{"compound": "ScZnAlO4", "space_group": "R3m", "method": "DFT-PBEsol", "direction-averaged n(0)": 2.024, "optical birefringence (extraordinary minus ordinary)": -0.057}